Simulation summary

formula & symmetry & functional & result \\
\hline
triclinic Ga$_{5}$Al$_{3}$C$_{2}$O$_{8}$ & P1, triclinic & r2SCAN meta-GGA & cell volume 236.3 Å³; number of atoms in the cell 18; volume per atom 13.13 Å³ \\
orthorhombic AlCdSbTe & Pmm2, orthorhombic & r2SCAN meta-GGA & volume of the conventional unit cell (4 atoms) 128.8 Å³ \\
triclinic C$_{10}$H$_{10}$Cl$_{2}$HgN$_{6}$O$_{2}$ & P$\bar{1}$, triclinic & rVV10 & volume of the unit cell 338.3 Å³; number of formula units Z 1 \\
Mg4CdTe5 & R3m & PBEsol+D4 & volume of the conventional unit cell (hexagonal axes) 985.4 Å³; number of formula units Z 3 \\
monoclinic ZrHf$_{3}$N$_{2}$ & C2/m, monoclinic & r2SCAN meta-GGA & volume of the unit cell 377.5 Å³; number of formula units Z 4; volume per atom 15.73 Å³ \\
trigonal AlCuNi & P3m1, trigonal & PET-OMAD-S (machine-learned potential) & cell volume (3 atoms) 36.17 Å³ \\
monoclinic barium silicide (BaSi$_{2}$) & C2/m, monoclinic & DFT (PBEsol) & volume of the conventional unit cell (12 atoms) 293.7 Å³ \\
monoclinic Sc$_{5}$S$_{2}$ & C2/c, monoclinic & DFT (PBEsol) & cell volume (28 atoms) 544.0 Å³ \\
PbHg2ZnTe4 & R3m & HSE06 hybrid DFT & unit cell volume (hexagonal axes, 24 atoms) 873.4 Å³ \\
tetragonal Ni$_{4}$SeO$_{3}$ & I$\bar{4}$2m, tetragonal & HSE06 hybrid DFT & volume of the unit cell (Z = 2) 188.3 Å³; volume per atom 11.77 Å³ \\
rhombohedral AgSbTe$_{3}$ & R$\bar{3}$m, rhombohedral & r2SCAN+rVV10 & cell volume V (hexagonal axes) 850.5 Å³; number of formula units Z 6; volume per atom 28.35 Å³ \\
L12 FePd$_{3}$ & - & DFT (PBE) & unit cell volume 58.78 Å³; number of atoms in the cell 4 \\